DFT results

BaIrZn2In (space group P4/mmm) / r2SCAN meta-GGA / plasma frequency 2.97 eV / rms Fermi velocity 4.24 ×10⁵ m/s / resistivity times mean free path 28.3 ×10⁻¹⁶ Ω m² / lowest plasma frequency 2.87 eV / highest plasma frequency 3.02 eV / resistivity times mean free path along best axis 25.7 ×10⁻¹⁶ Ω m²
Ag3InSn4Sr2 (space group P-4m2) / r2SCAN meta-GGA / plasma frequency 4.19 eV / rms Fermi velocity 8.10 ×10⁵ m/s / resistivity times mean free path 25.0 ×10⁻¹⁶ Ω m² / lowest plasma frequency 1.62 eV / highest plasma frequency 5.00 eV / resistivity times mean free path along best axis 18.0 ×10⁻¹⁶ Ω m²
BaIn2Sr2 (space group P4/mbm) / r2SCAN meta-GGA / plasma frequency 2.73 eV / rms Fermi velocity 3.89 ×10⁵ m/s / resistivity times mean free path 27.9 ×10⁻¹⁶ Ω m² / lowest plasma frequency 2.16 eV / highest plasma frequency 3.61 eV / resistivity times mean free path along best axis 17.6 ×10⁻¹⁶ Ω m²
Au2PtZn8 (space group C2/m) / r2SCAN meta-GGA / plasma frequency 6.77 eV / rms Fermi velocity 10.4 ×10⁵ m/s / resistivity times mean free path 11.6 ×10⁻¹⁶ Ω m² / lowest plasma frequency 6.30 eV / highest plasma frequency 7.12 eV / resistivity times mean free path along best axis 10.7 ×10⁻¹⁶ Ω m²
Ga3MgPt4Sr2 (space group P-4m2) / r2SCAN meta-GGA / plasma frequency 3.75 eV / rms Fermi velocity 5.13 ×10⁵ m/s / resistivity times mean free path 19.4 ×10⁻¹⁶ Ω m² / lowest plasma frequency 3.70 eV / highest plasma frequency 3.77 eV / resistivity times mean free path along best axis 17.5 ×10⁻¹⁶ Ω m²
polarite (BiPbPd2) / r2SCAN meta-GGA / plasma frequency 3.86 eV / rms Fermi velocity 5.75 ×10⁵ m/s / resistivity times mean free path 20.8 ×10⁻¹⁶ Ω m² / lowest plasma frequency 3.48 eV / highest plasma frequency 4.15 eV / resistivity times mean free path along best axis 18.9 ×10⁻¹⁶ Ω m²
Al2InSc9 (space group P4/mmm) / r2SCAN meta-GGA / plasma frequency 2.52 eV / rms Fermi velocity 2.86 ×10⁵ m/s / resistivity times mean free path 24.6 ×10⁻¹⁶ Ω m² / lowest plasma frequency 2.19 eV / highest plasma frequency 2.67 eV / resistivity times mean free path along best axis 22.2 ×10⁻¹⁶ Ω m²
Ga3Ge2RuZr3 (space group P-62m) / r2SCAN meta-GGA / plasma frequency 3.08 eV / rms Fermi velocity 3.30 ×10⁵ m/s / resistivity times mean free path 20.2 ×10⁻¹⁶ Ω m² / lowest plasma frequency 3.07 eV / highest plasma frequency 3.09 eV / resistivity times mean free path along best axis 14.1 ×10⁻¹⁶ Ω m²
CTi3Zn3 (space group Fd-3m) / r2SCAN meta-GGA / plasma frequency 1.89 eV / rms Fermi velocity 1.93 ×10⁵ m/s / resistivity times mean free path 28.7 ×10⁻¹⁶ Ω m² / spin polarisation of current 34 %
As2Pd8Sn (space group C2/m) / r2SCAN meta-GGA / plasma frequency 4.33 eV / rms Fermi velocity 5.50 ×10⁵ m/s / resistivity times mean free path 15.2 ×10⁻¹⁶ Ω m² / lowest plasma frequency 3.81 eV / highest plasma frequency 4.69 eV / resistivity times mean free path along best axis 13.6 ×10⁻¹⁶ Ω m²
inverse perovskite Ba3OPb (space group Pm-3m) / r2SCAN+rVV10 / plasma frequency 0.49 eV / rms Fermi velocity 3.92 ×10⁵ m/s / resistivity times mean free path 865 ×10⁻¹⁶ Ω m²
Ag3La4Mg (space group Pmmm) / r2SCAN meta-GGA / plasma frequency 3.57 eV / rms Fermi velocity 4.14 ×10⁵ m/s / resistivity times mean free path 17.6 ×10⁻¹⁶ Ω m² / lowest plasma frequency 3.22 eV / highest plasma frequency 3.88 eV / resistivity times mean free path along best axis 14.8 ×10⁻¹⁶ Ω m²
CaCuN (space group P4/mmm) / r2SCAN meta-GGA / plasma frequency 1.61 eV / rms Fermi velocity 3.17 ×10⁵ m/s / resistivity times mean free path 64.6 ×10⁻¹⁶ Ω m² / lowest plasma frequency 1.00 eV / highest plasma frequency 2.41 eV / resistivity times mean free path along best axis 32.6 ×10⁻¹⁶ Ω m²
B4GdV (space group Pbam) / r2SCAN meta-GGA / plasma frequency 1.98 eV / rms Fermi velocity 2.72 ×10⁵ m/s / resistivity times mean free path 36.8 ×10⁻¹⁶ Ω m² / lowest plasma frequency 1.59 eV / highest plasma frequency 2.41 eV / resistivity times mean free path along best axis 25.1 ×10⁻¹⁶ Ω m²
SbScTi2 (space group Cmcm) / r2SCAN meta-GGA / plasma frequency 2.38 eV / rms Fermi velocity 2.20 ×10⁵ m/s / resistivity times mean free path 20.8 ×10⁻¹⁶ Ω m² / lowest plasma frequency 2.10 eV / highest plasma frequency 2.64 eV / resistivity times mean free path along best axis 16.7 ×10⁻¹⁶ Ω m²
Ce4NbO10 (space group R-3m) / r2SCAN+U / plasma frequency 0.66 eV / rms Fermi velocity 0.77 ×10⁵ m/s / resistivity times mean free path 92.5 ×10⁻¹⁶ Ω m² / lowest plasma frequency 0.05 eV / highest plasma frequency 0.81 eV / resistivity times mean free path along best axis 61.9 ×10⁻¹⁶ Ω m²
AmMnO3 (space group Pnma) / r2SCAN+U / plasma frequency 0.49 eV / rms Fermi velocity 1.28 ×10⁵ m/s / resistivity times mean free path 292 ×10⁻¹⁶ Ω m² / lowest plasma frequency 0.33 eV / highest plasma frequency 0.70 eV / resistivity times mean free path along best axis 166 ×10⁻¹⁶ Ω m²
CaNi2Zn3 (space group P6/mmm) / r2SCAN meta-GGA / plasma frequency 5.51 eV / rms Fermi velocity 6.21 ×10⁵ m/s / resistivity times mean free path 10.8 ×10⁻¹⁶ Ω m² / lowest plasma frequency 4.48 eV / highest plasma frequency 7.14 eV / resistivity times mean free path along best axis 7.33 ×10⁻¹⁶ Ω m²
Hf4WIn3 (space group P4/mmm) / r2SCAN meta-GGA / plasma frequency 3.54 eV / rms Fermi velocity 3.59 ×10⁵ m/s / resistivity times mean free path 17.4 ×10⁻¹⁶ Ω m² / lowest plasma frequency 1.28 eV / highest plasma frequency 4.24 eV / resistivity times mean free path along best axis 12.3 ×10⁻¹⁶ Ω m²
Ga6Mg2Sn (space group Imm2) / r2SCAN meta-GGA / plasma frequency 5.73 eV / rms Fermi velocity 8.72 ×10⁵ m/s / resistivity times mean free path 14.0 ×10⁻¹⁶ Ω m² / lowest plasma frequency 4.76 eV / highest plasma frequency 6.61 eV / resistivity times mean free path along best axis 11.0 ×10⁻¹⁶ Ω m²
LaCo5P3 (space group Cmcm) / r2SCAN meta-GGA / plasma frequency 2.11 eV / rms Fermi velocity 2.32 ×10⁵ m/s / resistivity times mean free path 28.6 ×10⁻¹⁶ Ω m² / lowest plasma frequency 1.76 eV / highest plasma frequency 2.48 eV / resistivity times mean free path along best axis 21.3 ×10⁻¹⁶ Ω m²
AsMg2Pt8 (space group P4/mmm) / r2SCAN meta-GGA / plasma frequency 4.38 eV / rms Fermi velocity 3.86 ×10⁵ m/s / resistivity times mean free path 11.1 ×10⁻¹⁶ Ω m² / lowest plasma frequency 3.95 eV / highest plasma frequency 4.58 eV / resistivity times mean free path along best axis 10.4 ×10⁻¹⁶ Ω m²
BiGa2Hf5 (space group I4/mcm) / r2SCAN meta-GGA / plasma frequency 2.83 eV / rms Fermi velocity 2.78 ×10⁵ m/s / resistivity times mean free path 18.2 ×10⁻¹⁶ Ω m² / lowest plasma frequency 2.40 eV / highest plasma frequency 3.03 eV / resistivity times mean free path along best axis 16.4 ×10⁻¹⁶ Ω m²
FePd2 (space group I4/mmm) / r2SCAN meta-GGA / plasma frequency 6.76 eV / rms Fermi velocity 6.54 ×10⁵ m/s / resistivity times mean free path 8.06 ×10⁻¹⁶ Ω m² / lowest plasma frequency 5.86 eV / highest plasma frequency 7.16 eV / resistivity times mean free path along best axis 6.62 ×10⁻¹⁶ Ω m²